Simulation summary

According to r2SCAN+rVV10, non-crystalline 83.7SiO$_{2}$·16.3La$_{2}$O$_{3}$ (remark: a learned potential made the glass) has a density ρ of 3.58 g/cm3.

According to DFT (r2SCAN), LaZnGa [P63/mmc] has a percentage change in lattice constant a for a volume change of 1% of 0.20 and a percentage change in lattice constant c for a volume change of 1% of 0.60.

According to DFT (r2SCAN), Sr3Pd2Au2Si4 [Immm] has an ε$_{2}$^inter(0.5 eV) of 38, an ε$_{2}$^inter(0.75 eV) of 29, an ε$_{2}$^inter(1 eV) of 22, an ε$_{2}$^inter(1.25 eV) of 26, an ε$_{2}$^inter(1.5 eV) of 23 and an ε$_{2}$^inter(2 eV) of 9.4.

According to DFT (r2SCAN), orthorhombic TaGa$_{2}$(001) surface [Cmcm, No. 63] (top layer half a layer of TaGa$_{2}$, then TaGa$_{2}$) has a surface relaxation Δz of the outer Ta atoms (relative to the slab center, outward positive) of -0.17 angstrom.

According to DFT (r2SCAN), SrScIrO6 [P312] has a K$_{0}$ of 92 GPa.

According to DFT (PBEsol), rhombohedral NaCeSe$_{2}$ [R$\bar{3}$m, No. 166] has an a-axis length of 4.235 angstrom, a c of 20.58 angstrom, a density ρ of 5.004 g/cm3 and a mean nearest-neighbour distance of 2.961 angstrom. Experimentally, it has a = 4.303, c = 20.76 Å (NaFeO2 type).

According to r2SCAN+rVV10 with HSE06 band edges, Br replacing S (Br$_\text{S}$) in hexagonal rubidium disulfide [P$\bar{6}$2m, No. 189] (4h site at (1/3, 2/3, 0.18), under growth conditions most favorable to the defect) has a formation energy at the VBM for charge state +1 of 0.25 eV, a formation energy at the VBM for charge state 0 of 0.86 eV and a formation energy at the VBM for charge state -1 of 2.02 eV.

At the hybrid DFT (HSE06) level, the Ge–vacancy pair (Ge$_\text{C}$–V$_\text{C}$) in cubic carbon [Fd$\bar{3}$m, No. 227] (remark: shallow levels aren't counted) shows a highest thermodynamically stable charge state of 1 e and a q$_{min}$ (most negative stable charge) of -2 e.

According to PET-OMAD-S (machine-learned potential), AgCuAl4 [P3m1] has a K$_{0}$ of 90 GPa.

At the DFT (r2SCAN) level, rhombohedral pyrochlore La$_{3}$Zn$_{2}$Sb$_{3}$O$_{14}$ shows a G of 81.7 GPa, a modulus of elasticity in tension of 211 GPa, a Poisson ratio of 0.29, a density ρ of 6.54 g/cm3, a bulk modulus (K) of 166 GPa and a universal anisotropic index of 0.02.

According to DFT (r2SCAN), monoclinic LaRuIn [C2/m, No. 12] has a density of states at the Fermi energy of 0.54 per eV per atom.

At the DFT (r2SCAN) level, KAl(CO3)(OH)2 [Cmcm] shows a G of 15.3 GPa, a modulus of elasticity in tension of 41.6 GPa, a Poisson ratio of 0.36, a density ρ of 2.51 g/cm3, a bulk modulus (K) of 41.0 GPa and a universal anisotropic index of 10.

According to hybrid DFT (HSE06), N replacing O next to the Cu interstitial (N$_\text{O}$–Cu$_\text{i}$) in α-quartz silica [P3$_{2}$21, No. 154] (remark: the host may rearrange around N_O–Cu_i(-2); the host may rearrange around Cu_i(-1)) has a pairing energy for n-type limit, E$_{F}$ = E$_{c}$ (> 0 is attractive) of 0.40 eV.

According to hybrid DFT (HSE06), cubic Bi$_{4}$SiSe$_{8}$ [F$\bar{4}$3m, No. 216] (remark: doubtful: it includes the strain energy of another functional's geometry) has a formation energy from the elements of -0.39 eV per atom.

According to DFT (r2SCAN), the dilute limit of Al doping in NbMn$_{2}$ Laves phase (remark: it replaces Mn) has a solution enthalpy at the solid solubility limit of -0.15 eV and a solute relaxation volume of 1.7 Å³ per solute atom.

According to DFT (r2SCAN), monoclinic La$_{3}$Ni$_{2}$Ga$_{4}$ [C2/m, No. 12] has a per-atom electron population of the occupied La(5d) states of 2.2, a mean energy of the filled lanthanum 5d states measured from the Fermi level of -2.05 eV, a per-atom electron population of the occupied La(4f) states of 0.2, a mean energy of the filled lanthanum 4f states measured from the Fermi level of -1.35 eV, a per-atom electron population of the occupied Ni(3d) states of 8.8 and a mean energy of the filled nickel 3d states measured from the Fermi level of -1.84 eV.